Simulation summary

| Formula | Symmetry | Theory | Result |
|---|---|---|---|
| TaSn | I4/mmm | hybrid DFT (HSE06) | unit cell volume 178.4 Å³; number of atoms in the cell 8; volume per atom 22.31 Å³ |
| 4Hb-tantalum disulfide | - | rev-vdW-DF2 | unit cell volume 228.2 Å³; number of atoms in the cell 12 |
| LiSeH | Cc | r2SCAN+rVV10 | unit cell volume 213.6 Å³; number of formula units Z 4; volume per atom 17.80 Å³ |
| Hf4TiN5 | I4/mmm | DFT (LDA) | unit cell volume 216.1 Å³; number of formula units Z 2 |
| Fe3Zn4 | P63/m | DFT (r2SCAN) | unit cell volume 179.1 Å³; number of atoms in the cell 14 |
| AlAg | Pmmn | hybrid DFT (HSE06) | unit cell volume (Z = 2) 66.66 Å³; volume per atom 16.66 Å³ |
| NaTi2Cl6 | P-31m | SevenNet-0 (machine-learned potential) | unit cell volume (9 atoms) 218.5 Å³; volume per atom 24.27 Å³ |
| BaCaSn2O6 | Fm-3m | DFT (r2SCAN) | unit cell volume 543.7 Å³; number of formula units Z 4 |
| Na3BiO4 | I4/mmm | DFT (r2SCAN) | unit cell volume 204.1 Å³; number of atoms in the cell 16 |
| Cs2TlAlF6 | Fm-3m | DFT (r2SCAN) | unit cell volume (Z = 4) 739.6 Å³ |
| Cd2HgZn2S5 | Cm | Stillinger-Weber (force field) | unit cell volume 455.1 Å³; number of atoms in the cell 20 |
| ScPb2SbO6 | Imm2 | PET-MAD-S 1.6 (machine-learned potential) | unit cell volume 271.6 Å³; number of formula units Z 2; volume per atom 13.58 Å³ |
| Fr3CsPt2H4 | Amm2 | DFT (r2SCAN) | unit cell volume (Z = 2) 548.8 Å³; volume per atom 27.44 Å³ |
| CsKRb2Mg4Bi4 | I4mm | r2SCAN+D3(BJ)-ATM+SOC | unit cell volume (24 atoms) 849.6 Å³ |
| La2RuPd | P4/mmm | PET-OMat-S (machine-learned potential) | unit cell volume (4 atoms) 94.91 Å³; volume per atom 23.73 Å³ |
| TaW4 | I4/m | SG4 | unit cell volume 160.8 Å³; number of atoms in the cell 10; volume per atom 16.08 Å³ |
| WMoN4 | P2_1 | DFT (r2SCAN) | unit cell volume 112.7 Å³; number of formula units Z 2; volume per atom 9.390 Å³ |
| GdVB4 | P6/mmm | DFT (r2SCAN) | unit cell volume (Z = 1) 58.68 Å³; volume per atom 9.780 Å³ |
| green phase BaTm2CuO5 | - | BLYP | unit cell volume (Z = 4) 507.6 Å³ |
| Gd2ZrO5 | Pnma | DFT (r2SCAN) | unit cell volume (32 atoms) 473.3 Å³ |
| A15 V3Al | - | DFT (PBE) | unit cell volume 111.0 Å³; number of atoms in the cell 8; volume per atom 13.88 Å³ |
| SnGeTe4 | P-3m1 | DFT (LDA) | unit cell volume 169.8 Å³; number of formula units Z 1 |
| monoclinic gallium telluride | - | r2SCAN+rVV10 | unit cell volume 730.8 Å³; number of atoms in the cell 24; volume per atom 30.45 Å³ |
| Cu2PdAsSe4 | I-4 | DFT (r2SCAN) | unit cell volume 353.4 Å³; number of atoms in the cell 16; volume per atom 22.09 Å³ |
| RbTlS2 | R-3m | r2SCAN+rVV10 | unit cell volume (hexagonal axes, 12 atoms) 317.4 Å³; volume per atom 26.45 Å³ |
| ordered Si0.5Ge1.5N2O | P1 | MACE-MPA-0 (machine-learned potential) | unit cell volume (10 atoms) 137.1 Å³ |
| NaLi10Ca4NbSi4S20 | I-42m | r2SCAN+rVV10 | unit cell volume (Z = 2) 1566 Å³ |
| HoTi31C31H | C2/m | DFT (r2SCAN) | unit cell volume 1320 Å³; number of formula units Z 2 |
| CaBi2TiO6 | R3 | rev-vdW-DF2+U | unit cell volume (hexagonal axes) 424.4 Å³; number of formula units Z 3 |
| ScLuO3 | R-3c | MACE-MPA-0 (machine-learned potential) | unit cell volume (hexagonal axes, 30 atoms) 405.1 Å³ |
| YSbS3 | P2_1/m | hybrid DFT (HSE06) | unit cell volume (Z = 2) 230.5 Å³ |
| Ti3SCl7 | P3 | r2SCAN+U+rVV10 | unit cell volume 251.8 Å³; number of formula units Z 1; volume per atom 22.89 Å³ |